Computed values

MoN2Zn in P63mc, hexagonal was studied in r²SCANh, where its volume of the conventional unit cell (Z = 2) equals 83.28 Å³.

Within DFT-PBEsol, Co6Rh2Ru in Immm, orthorhombic is found to have a volume of the conventional unit cell of 200.4 Å³ and a number of atoms in the cell of 18.

BaO8Sc4Sr in P-31m, trigonal was studied in SG4, where its volume of the conventional unit cell equals 230.3 Å³ and its number of formula units Z equals 1.

Within DFT-PBEsol, HfZrCu in I4mm is found to have a volume of the conventional unit cell of 110.4 Å³ and a number of atoms in the cell of 6.

LiNa2S4Sb in P-42m, tetragonal was studied in optB86b-vdW, where its volume of the conventional unit cell equals 285.6 Å³ and its number of atoms in the cell equals 8.

F6Li3Pb in R3, rhombohedral was studied in rev-vdW-DF2, where its volume of the conventional unit cell (hexagonal axes, Z = 3) equals 339.9 Å³.

FeRu5Sn6 in C2/m, monoclinic was studied in r²SCAN+rVV10, where its volume of the conventional unit cell equals 463.3 Å³ and its number of formula units Z equals 2.

Within HISS, PtAu2Al in I4/mcm is found to have a volume of the conventional unit cell of 254.5 Å³, a number of formula units Z of 4 and a volume per atom of 15.90 Å³.

yttrium nickel borocarbide in I4/mmm, tetragonal was studied in DFT-r2SCAN, where its volume of the conventional unit cell (12 atoms) equals 128.9 Å³.

Within PET-OMat-S (machine-learned potential), CuGa2Rh3 in P-3m1, trigonal is found to have a volume of the conventional unit cell (6 atoms) of 81.82 Å³.

Within BEEF-vdW, orthorhombic barium orthosilicate is found to have a volume of the conventional unit cell of 464.5 Å³, a number of atoms in the cell of 28 and a volume per atom of 16.59 Å³.

TaNbC2 in P4/mmm was studied in DFT-r2SCAN, where its volume of the conventional unit cell equals 44.72 Å³ and its number of formula units Z equals 1.

Ge3U in Pm-3m, cubic was studied in DFT-HSE06, where its volume of the conventional unit cell (4 atoms) equals 71.77 Å³ and its volume per atom equals 17.94 Å³.

Within DFT-PBEsol, ScPo in P63/mmc is found to have a volume of the conventional unit cell of 107.9 Å³ and a number of formula units Z of 2.

Within DFT-PBEsol, Ag5In in P-62m is found to have a volume of the conventional unit cell of 104.0 Å³ and a number of atoms in the cell of 6.

Within r²SCAN+rVV10, La3Zn22 in I41/amd, tetragonal is found to have a volume of the conventional unit cell (100 atoms) of 1643 Å³ and a volume per atom of 16.43 Å³.